crystal; symmetry; system; theory; wavenumber below which vibrational modes carry 50% of the heat current [cm^-1]; wavenumber below which vibrational modes carry 90% of the heat current [cm^-1]
Rb2S5; P212121; at 300 K; r2SCAN+rVV10; 26; 62
Ba2GaGeN; P21/m; at 300 K; r2SCAN+rVV10; 39; 92
Sr4BiNTe; I4mm; at 300 K; r2SCAN+rVV10; 40; 193
BeCN2; I-42d; at 300 K; r2SCAN; 126; 294
SrMgSe2; R-3m; at 300 K; r2SCAN+rVV10; 77; 141
EuBi2O4I; P4/mmm; at 300 K; r2SCAN; 65; 280
NaInSe2; R-3m; at 300 K; r2SCAN; 66; 143
FeGaF6; R-3; at 600 K; r2SCAN+U; 80; 280
CsGdMnSe3; Cmcm; at 300 K; r2SCAN+rVV10; 42; 127
Y2NiTiO6; P21/c; at 300 K; r2SCAN+U; 63; 203
SrVMoO6; P1; at 600 K; r2SCAN+U; 57; 219
Zn3MnSe4; P-43m; at 300 K; r2SCAN; 42; 97